Simulation summary

cubic K2SnBr6 (space group Fm-3m) by PBE → lowest optical phonon at the zone centre (negative if imaginary) -31.60 cm⁻¹
trigonal BaMg2Sb2 (space group P-3m1, trigonal), biaxially strained by -1.6% in the (0001) plane by PBEsol → lowest optical phonon at the zone centre (negative if imaginary) 71.17 cm⁻¹, mean lattice thermal conductivity at 300 K 6.424 W/(m K), lattice thermal conductivity across the c axis at 300 K 6.370 W/(m K), lattice thermal conductivity along the c axis at 300 K 6.532 W/(m K), mean lattice thermal conductivity at 300 K with a single isotope of each element 6.549 W/(m K)
hexagonal Li3P (space group P63/mmc, hexagonal), biaxially strained by +1% in the (0001) plane by PBEsol → lowest optical phonon at the zone centre (negative if imaginary) 130.2 cm⁻¹
TiSiO4 (space group Cmmm), +0.8% biaxial strain in the (010) plane by rigid-ion Morse (force field) → lowest optical phonon at the zone centre (negative if imaginary) -77.29 cm⁻¹
trigonal RuIrPtCu (space group P3m1, trigonal) by PBEsol → lowest optical phonon at the zone centre (negative if imaginary) 60.57 cm⁻¹, resistivity from phonons at 300 K (in the basal plane) 12.21 μΩ cm, resistivity from phonons at 300 K (along c) 22.47 μΩ cm, electron-phonon coupling constant λ 0.455, electrons' mean free path at 300 K 4.800 nm
tetragonal AlCoCu2 (space group P4mm, tetragonal) by EAM (force field) (remark: doubtful: it relaxed to a cell whose proportions differ from the given one's by over 8%) → lowest optical phonon at the zone centre (negative if imaginary) 159.1 cm⁻¹
antifluorite Li2Te by PBEsol → lowest optical phonon at the zone centre (negative if imaginary) 260.8 cm⁻¹, mean lattice thermal conductivity at 300 K 8.532 W/(m K), mean lattice thermal conductivity at 300 K with a single isotope of each element 9.248 W/(m K)
cubic HfPt2Sn (space group Fm-3m, cubic) by PBEsol → lowest optical phonon at the zone centre (negative if imaginary) 40.24 cm⁻¹
Cs2PbCl6 (space group Fm-3m) by PBEsol → lowest optical phonon at the zone centre (negative if imaginary) 43.51 cm⁻¹
Mo3Ag (space group Pm-3m) by PBEsol → lowest optical phonon at the zone centre (negative if imaginary) 155.9 cm⁻¹, electron-phonon coupling constant λ 0.500, electrons' mean free path at 300 K 6.900 nm
trigonal TaWMoAs3 (space group P3m1, trigonal) by PBEsol → lowest optical phonon at the zone centre (negative if imaginary) 111.8 cm⁻¹, resistivity from phonons at 300 K (in the basal plane) 27.83 μΩ cm, resistivity from phonons at 300 K (along c) 17.84 μΩ cm, electron-phonon coupling constant λ 0.338, electrons' mean free path at 300 K 6.217 nm
rutile TiO2 (space group P42/mnm, tetragonal), under uniaxial strain of -0.8% in the [001] direction by r2SCAN → lowest optical phonon at the zone centre (negative if imaginary) 88.86 cm⁻¹, mean electronic relative permittivity 6.953, long-wavelength refractive index (mean over directions) 2.637 [lab value: unstrained TiO2 (rutile, P42/mnm): electronic permittivity = 7.3 (square of refractive index), refractive index = 2.903 (at 589 nm, higher of two principal indices)]